DFT results

r2SCAN meta-GGA run on La₆RhO₁₂ [R3̄] (remark: the magnetic order is undecided) finished: magnetic moment = 3.00 μB per formula unit
GGA-PBEsol run on HfNbV₂N₄ [P4/mmm] (remark: another spin order may be lower) finished: magnetic moment = 1.10 μB per formula unit
r2SCAN0 run on MnAl₇F₂₄ [P1̄] (remark: the magnetic order is undecided) finished: magnetic moment = 4.00 μB per formula unit
HSE06 hybrid DFT run on CuCd₂GaTe₄ [I4̄2m] finished: magnetic moment = 0.00 μB per formula unit
r2SCAN+U run on AgMnF4 [I41md] finished: magnetic moment = 4.00 μB per formula unit
TASK run on TlMnF₃ (thallium manganese fluoride) [Pm3̄m] finished: magnetic moment = 0.00 μB per formula unit
HSE06 hybrid DFT run on Ca2BeF6 [C2] finished: magnetic moment = 0.00 μB per formula unit
r2SCAN meta-GGA run on Ta2VSiC [Cmcm] finished: magnetic moment = 0.00 μB per formula unit
r2SCAN+rVV10 run on Ga2SnTe [I-42d] finished: magnetic moment = 0.00 μB per formula unit
r2SCAN meta-GGA run on Mg3Zn11 [P-6m2] finished: magnetic moment = 0.00 μB per formula unit
optB88-vdW run on MgMn₂SbBi [P3m1] finished: magnetic moment = 0.23 μB per formula unit
r2SCAN meta-GGA run on Tc3Fe2Si3 [P63/mcm] finished: magnetic moment = 0.00 μB per formula unit
r2SCAN meta-GGA run on Ba2Eu(BO3)2 [C2/m] finished: magnetic moment = 7.00 μB per formula unit
r2SCAN meta-GGA run on Nb₄MnFe₃ [Im3̄m] (remark: another spin order may be lower) finished: magnetic moment = 3.52 μB per formula unit
B3LYP run on Heusler Co₂MnSn (remark: in its own antiferromagnetic order) finished: magnetic moment = 0.00 μB per formula unit
r2SCAN meta-GGA run on Heusler ScNi₂Sn [Fm3̄m] finished: magnetic moment = 0.00 μB per formula unit
GGA-PBE run on AuCuFe2Sb2 [P-4m2] (remark: another spin order may be lower) finished: magnetic moment = 4.27 μB per formula unit
r2SCAN meta-GGA run on La2Pt [Pnma] finished: magnetic moment = 0.27 μB per formula unit
HSE06+D3 run on Cs₄Zn₃As₂S₂ [C2/m] finished: magnetic moment = 0.00 μB per formula unit
r2SCAN meta-GGA run on γ-bismuth triborate finished: magnetic moment = 0.00 μB per formula unit
optB88-vdW run on Cr₂OSeBr₂ [Pmm2] (remark: another spin order may be lower) finished: magnetic moment = 6.00 μB per formula unit
r2SCAN meta-GGA run on YMnFeSi₂ [I4̄m2] finished: magnetic moment = 0.00 μB per formula unit
r2SCAN+rVV10 run on PdOsS3 [P2/m] finished: magnetic moment = 0.00 μB per formula unit
r2SCAN+U run on Rb₂YPuO₆ [Fm3̄m] finished: magnetic moment = 0.00 μB per formula unit
r2SCAN+D4 run on Ge₂SeS [Pm] finished: magnetic moment = 0.00 μB per formula unit
rVV10 run on MnCl3 [R3] (remark: other calculations of this phase find no net moment) finished: magnetic moment = 1.0 μB per formula unit
HSE06+D3(BJ) run on KOsOBr₄ [C2/m] (remark: other calculations of this phase find no net moment) finished: magnetic moment = 1.00 μB per formula unit
r2SCAN+U run on Zn₂FeNpO₆ [P1̄] finished: magnetic moment = 5.0 μB per formula unit
r2SCAN meta-GGA run on Tb2Ni2Zn [Immm] (remark: 4f moments left out) finished: magnetic moment = 0.00 μB per formula unit
r2SCAN meta-GGA run on YMnGe [P6₃/mmc] finished: magnetic moment = 0.00 μB per formula unit
r2SCAN+rVV10 run on LiBi₄Nb₃O₁₄ [C2/c] finished: magnetic moment = 0.00 μB per formula unit
r2SCAN meta-GGA run on MoB (molybdenum monoboride) [Pnma] finished: magnetic moment = 0.00 μB per formula unit